DFT results

When the cubic SrTiO3 (100)/tetragonal Sr3Ti2O7 (001) heterojunction is calculated with r2SCAN+rVV10 with HSE06 band edges, the valence offset (film less substrate) is 0.215 eV and the conduction offset (film less substrate) is 0.0980 eV.
When ZnAgZr (P63/mmc) is calculated with DFT-r2SCAN, the phonon-limited resistivity at 300 K is 33.0 μΩ cm.
When NaRuO3 (Imma) is calculated with DFT-r2SCAN, the volume is 10.8 Å³ per atom.
We ran r2SCAN with HSE06 band edges on a Si vacancy in zirconium(IV) silicate (I41/amd) (in the growth that favours it most) and found that its formation energy with Fermi level in mid gap is 4.66 eV.
We ran DFT-r2SCAN on Pt3PdCo2 (P4/mmm) and found that its electrons per atom (filled shells, Co 3d) is 7.6, its band centre from the Fermi level (filled shells, Co 3d) is -2.79 eV, its electrons per atom (filled shells, Pd 4d) is 9.3, its band centre from the Fermi level (filled shells, Pd 4d) is -2.67 eV, its electrons per atom (filled shells, Pt 5d) is 9.0 and its band centre from the Fermi level (filled shells, Pt 5d) is -3.57 eV.
Experimentally, HBO2 (HBO2-II, P21/c) has a static permittivity of 4.21 (ceramic, microwave frequency, 94.7% dense, cold sintered at 120 °C). We ran DFT-r2SCAN on metaboric acid (C2) and found that its static dielectric constant is 6.5.
We ran r2SCAN+rVV10 on Nb3P4 (Cm) and found that its formation energy is -0.97 eV per atom.
When Cd2ZnTe3 (Cc) (at 300 K) is calculated with r2SCAN+rVV10, the lattice thermal conductivity is 4.0 W/(m K), the isotopically pure lattice thermal conductivity is 4.0 W/(m K), the lattice thermal conductivity in 100 nm grains is 1.9 W/(m K), the lattice thermal diffusivity is 3.2 mm²/s, the isochoric heat capacity is 1.25 MJ/(m³ K) and the heat capacity weighted anharmonic linewidth percent of frequency is 1.9.
We ran DFT-r2SCAN on Ga3Ba2Te6O16F5 (P4/mbm) and found that its electrons per atom (filled shells, Ba 5p) is 5.9, its band centre from the valence band top (filled shells, Ba 5p) is -10.26 eV, its electrons per atom (filled shells, Ga 4s) is 0.5, its band centre from the valence band top (filled shells, Ga 4s) is -6.41 eV, its electrons per atom (filled shells, Ga 4p) is 0.7 and its band centre from the valence band top (filled shells, Ga 4p) is -4.39 eV.
When Pt3Cu3Rh2 (C222) is calculated with DFT-PBEsol (remark: without LO-TO splitting), the highest zone-center phonon is 238 cm⁻¹.
When Rb2CdGaSb2 (Ibam) is calculated with r2SCAN+rVV10, the states at Fermi level with spin-orbit coupling is 0.11 per eV per atom.
When Cu5Ta4 (I4/mmm) is calculated with PET-OMat-S (machine-learned potential), the lowest optical phonon at the zone centre (negative if imaginary) is 76.27 cm⁻¹.
We ran r2SCAN+U+rVV10 on Fe2BaRbBr8 (P-1) and found that its volume is 33.0 Å³ per atom.
We ran DFT-PBEsol on TaZrC (C2/m) and found that its volume is 15.1 Å³ per atom.
When the CuSiF6·4H2O (001) surface (P21/c) (terminated by FH2 over FO) is calculated with r2SCAN+rVV10, the moment within spheres of topmost atoms (Cu) is 0.74 μB.
When Ga on Hf's site next to Si on Hf's site in HfZrO4 (Pc) (an ordered alloy) is calculated with PBE0 (remark: the host may rearrange around Ga_Hf–Si_Hf(+1); the host may rearrange around Ga_Hf–Si_Hf(+2)), the transition level above valence band (+2/+1) is 0.91 eV.